Computed values

Within DFT (r2SCAN), BiHfGe2O8 (I-4m2, tetragonal) is found to have an average volume of bismuth atoms by Bader partitioning of 13.7 Å^3, an average volume of hafnium atoms by Bader partitioning of 9.7 Å^3, an average volume of germanium atoms by Bader partitioning of 8.1 Å^3 and an average volume of oxygen atoms by Bader partitioning of 13.6 Å^3. Within r2SCAN+rVV10, PuTeCl (P21/m, monoclinic) is found to have a conduction-band density-of-states effective mass of 19 m_e, a conduction-band effective DOS at 300 K of 2.1e+21 per cm³, a ΔE to next CB (same spin) of 0.01 eV, a hole mass of 1.7 m_e, a valence-band density-of-states effective mass of 2.7 m_e and a valence-band effective DOS at 300 K of 1.1e+20 per cm³. NaTlCdF6 (P42nm, tetragonal) was studied in r2SCAN shifted to the HSE06 gap, where its RI at 589 nm (polarization ⊥ c) equals 1.53 and its refractive index at 589 nm for light polarized along c equals 1.56. Within DFT-PBEsol, Cu3Sc2InO6 (C2/m, monoclinic) is found to have a mean electronic dielectric constant ε∞ of 5.875 and a directionally averaged long-wavelength refractive index of 2.424. the double perovskite Sr2InNbO6(010) surface (P21/c, monoclinic) (O-terminated, with O beneath) was studied in DFT (r2SCAN), where its surface energy γ equals 1.41 J m⁻². Within r2SCAN+U+rVV10, RbCuRhCl6 (C2, monoclinic) is found to have a theoretical Eg of 0.84 eV. C12H12N2O4 (Cc, monoclinic) was studied in r2SCAN+rVV10, where its energy separation between the two highest valence bands equals 0.00 eV. TiAgPtAl (I-4m2) was studied in PBEsol+DMFT, where its maximum long-time d-shell magnetic moment in the paramagnetic phase equals 0.128 μ_B, its maximum instantaneous local moment of a d shell equals 1.621 μ_B and its quasiparticle mass enhancement equals 1.149. A neutral zirconium antisite on the hafnium site in ordered Hf0.5Zr1.5SnN (P3m1, trigonal) (supercell of 32 atoms) was studied in hybrid DFT (HSE06) (remark: doubtful), where its electronic density of states near the Fermi level (within about 0.4 eV) equals 0.409 states/eV per atom. Ca2CoRh4B4 (Fmmm, orthorhombic) was studied in DFT (r2SCAN), where its L* equals 77, its CIE a* equals 0.00, its colour coordinate b* equals 4 and its CIELAB chroma equals 4. CaGe2VO6 (C2/c, monoclinic) was studied in hybrid DFT (HSE06), where its max abs(m) in V atomic spheres equals 2.23 μ_B. ordered Zr0.5Ti1.5Co (Cmcm, orthorhombic) was studied in DFT (r2SCAN), where its local magnetic moment on Zr equals -0.11 μ_B and its local magnetic moment on Co equals -0.05 μ_B.